| Compound | Method | Remark | Frozen-ion inverse interfacial capacitance [m²/F] | Clamped-ion EOT penalty [Å] |
|---|---|---|---|---|
| SiO2 (100) [I-42d] grown on Ti (0001) [P63/mmc] | r²SCAN+rVV10 | an idealized interface; this method failed its lab check | -2.9 | -1.0 |